First-principles data

| Compound | Symmetry | System | Theory | Remark | Result |
|---|---|---|---|---|---|
| L10 CoPd | - | - | DFT (r2SCAN) | - | logarithmic derivative of the magnetic moment with respect to volume 0.25; bulk modulus 190 GPa |
| YPtSb | F-43m | electrons | HSE06 + spin-orbit coupling | - | thermoelectric power (TEP) at room temperature with doping of 1e+18 per cubic centimetre -459 uV/K; thermoelectric power (TEP) at room temperature with doping of 1e+19 per cubic centimetre -316 uV/K; thermoelectric power (TEP) at room temperature with doping of 1e+20 per cubic centimetre -203 uV/K; thermoelectric power (TEP) at room temperature with doping of 1e+21 per cubic centimetre -65 uV/K |
| Cd2Mg3S3Se2 | Imm2 | - | PET-OMAD-S (machine-learned potential) | - | V/N 24.7 Å³/atom |
| Mg$_2$PN$_3$ | Cmc2$_1$ | - | diffusion Monte Carlo on cohesion (with LDA's fixed nodes, against r2SCAN) | - | cohesive energy correction ΔE$_{coh}$ from diffusion quantum Monte Carlo -0.04 eV atom⁻¹ |
| CuCo2O4 | Cm | - | r2SCAN+U | - | magnetization M 0.00 μB/atom |
| Sr$_3$Ti$_2$O$_7$(001) (I4/mmm)/WSe$_2$(0001) (P6$_3$/mmc) heterojunction | - | - | r2SCAN+rVV10 with HSE06 band edges | - | VBO (Sr$_3$Ti$_2$O$_7$ − WSe$_2$) -0.13 eV; CBO (Sr$_3$Ti$_2$O$_7$ − WSe$_2$) 1.91 eV |
| bct In | - | single germanium impurity atom | DFT (r2SCAN) | it replaces In | solution energy referenced to the solute's elemental chemical potential 0.68 eV; solution energy E$_{sol}$ at solute saturation 0.68 eV; relaxation volume ΔV$_{rel}$ -5.7 Å³ per solute atom |
| VS$_3$ | P2$_1$/m | - | r2SCAN+rVV10 | - | DOS at the Fermi level 0.26 per eV per atom |
| PrTm$_3$S$_6$ | P2$_1$/m | - | DFT (r2SCAN) | - | elastic constant C$_{11}$ 133 GPa; elastic constant C$_{12}$ 40.0 GPa; elastic constant C$_{13}$ 58.1 GPa; elastic constant C$_{22}$ 142 GPa; elastic constant C$_{23}$ 54.9 GPa; elastic constant C$_{33}$ 145 GPa |
| TlNiAu$_2$O$_6$ | C2/c | - | r2SCAN+U | - | DOS effective mass m$_d$* of the conduction band 2.6 m₀; N$_c$ at room temperature 1e+20 cm⁻³; spacing of the two lowest conduction bands in the spin channel of the CBM 0.08 eV; energy separation to the opposite-spin conduction band minimum 1.01 eV; hole effective mass m$_p$* 2.0 m₀; valence-band density-of-states effective mass 2.2 m₀ |
| Pa-3 SrN2O6(100) on F-43m AlP(100) | - | - | r2SCAN+rVV10 | - | shortest interatomic distance across the interface 1.89 Å; interface dipole barrier -1.81 eV |
| Rb$_3$YAc$_2$Se$_6$ | C2/m | - | r2SCAN+rVV10 | - | yttrium electric field gradient (V$_{zz}$) 0.82 ×10²¹ V/m²; asymmetry parameter of the electric field gradient at Y 0.03; actinium electric field gradient (V$_{zz}$) 12.4 ×10²¹ V/m²; asymmetry parameter of the electric field gradient at Ac 0.00 |
| P4/mmm CoPt(100) on Cmc21 Y3GaO6(110) | - | - | r2SCAN+rVV10 with HSE06 band edges | this method failed a lab check: a barrier's change between two metals on one substrate | barrier height Φ$_{Bn}$ 2.50 eV; barrier height Φ$_{Bp}$ 2.94 eV |
| P21/c BaO2H2(001) on I4/mcm AgAuF4(112) | - | - | r2SCAN+rVV10 with HSE06 band edges | - | VBO (BaO$_2$H$_2$ − AgAuF$_4$) 0.28 eV; CBO (BaO$_2$H$_2$ − AgAuF$_4$) 4.46 eV |
| Sc$_5$PdGa$_4$ | P4/mmm | - | DFT (r2SCAN) | - | near-Fermi-level density of states (DOS, window half-width ≈ 0.2 eV) 0.389 states/eV per atom |
| La$_6$AgSn | I4/mmm | - | DFT (r2SCAN) | - | La 5d orbital occupancy per atom 2.3; normalized first moment of the occupied La 5d projected density of states about E$_F$ -1.09 eV; La 4f orbital occupancy per atom 0.1; normalized first moment of the occupied La 4f projected density of states about E$_F$ -0.81 eV; Ag 4d orbital occupancy per atom 9.8; normalized first moment of the occupied Ag 4d projected density of states about E$_F$ -4.81 eV |